First-principles data

C₁₆H₁₉NO₄ (P2₁, monoclinic) by HSE06 → calculated least direct gap 3.89 eV, calculated band gap with spin-orbit coupling 3.89 eV
MoO3 (P-421m) by PBE0 → highest zone-centre vibration of the computed cell 1055 cm⁻¹